Formula  Space group  System  Method  Lattice thermal conductivity [W/(m K)]  Isotopically pure lattice thermal conductivity [W/(m K)]  Lattice thermal conductivity in 100 nm grains [W/(m K)]  Lattice thermal diffusivity [mm²/s]  Isochoric heat capacity [MJ/(m³ K)]  Heat capacity weighted anharmonic linewidth percent of frequency
ZnInCrSe4  No. 74  at 300 K  r2SCAN  4.6  4.7  2.4  2.7  1.72  1.7